At the r²SCAN+rVV10 level, KNaAuP (P21/m) shows an energy above hull (E_hull) of 23 meV/atom, a cohesive energy per atom of 2.89 eV per atom, a crystal density of 4.97 g/cm^3 and a formation energy with SOC of -0.536 eV per atom.

According to r²SCAN+rVV10, Cs₃TlW₂S₈ (P3̄m1, #164) has an energy above hull (E_hull) of 47 meV/atom, a cohesive energy per atom of 4.31 eV per atom, a crystal density of 4.42 g/cm^3 and a formation energy with SOC of -0.996 eV per atom.

According to r²SCAN+U+rVV10, Tl₂Ni(SeO₃)₂ (C2/m, #12) has an energy above hull (E_hull) of 119 meV/atom, a crystal density of 6.32 g/cm^3 and a formation energy with SOC of -0.863 eV per atom.

At the r²SCAN+U+rVV10 level, Cs₃PbMn₂Br₉ (P3̄m1, #164) shows an energy above hull (E_hull) of 26 meV/atom, a crystal density of 4.69 g/cm^3 and a formation energy with SOC of -1.545 eV per atom.

According to r²SCAN+rVV10, Na3ScSb2Te6 (C2/m) has an energy above hull (E_hull) of 0.0 meV/atom, a cohesive energy per atom of 3.18 eV per atom, a crystal density of 5.13 g/cm^3 and a formation energy with SOC of -0.815 eV per atom.

At the r²SCAN+U level, Cu5Mg4Te3O18 (C2/c) shows an energy above hull (E_hull) of 42 meV/atom, a crystal density of 5.40 g/cm^3 and a formation energy with SOC of -1.570 eV per atom.

According to r²SCAN+rVV10, C₁₄H₈Br₂F₂O₂ (P2₁/c, #14) has an energy above hull (E_hull) of 342 meV/atom, a cohesive energy per atom of 5.09 eV per atom and a crystal density of 2.11 g/cm^3.

According to r²SCAN+rVV10, CsLiCl₂ (C2/c, #15) has an energy above hull (E_hull) of 2 meV/atom, a cohesive energy per atom of 3.49 eV per atom and a crystal density of 3.03 g/cm^3.

According to r²SCAN+rVV10, C₁₀H₈CdN₆S₂ (Cmce, #64) has an energy above hull (E_hull) of 245 meV/atom, a cohesive energy per atom of 4.87 eV per atom and a crystal density of 2.01 g/cm^3.

According to r²SCAN, delta-uranium(VI) oxide has an energy above hull (E_hull) of 19 meV/atom, a cohesive energy per atom of 6.72 eV per atom, a crystal density of 6.69 g/cm^3 and a formation energy with SOC of -3.282 eV per atom. Experiment gives it a density of 6.67 g/cm³ (δ, X-ray) and a formation enthalpy of -3.16 eV/atom (δ, cubic, 298 K).

At the r²SCAN+rVV10 level, Sr₄Bi₂S (I4/mmm, #139) shows an energy above hull (E_hull) of 77 meV/atom, a cohesive energy per atom of 3.71 eV per atom, a crystal density of 5.07 g/cm^3 and a formation energy with SOC of -1.412 eV per atom.

At the r²SCAN level, lithium hydrogen selenite (LiHSeO₃) (P2₁2₁2₁, #19) shows an energy above hull (E_hull) of 0.0 meV/atom, a cohesive energy per atom of 3.80 eV per atom and a crystal density of 3.03 g/cm^3.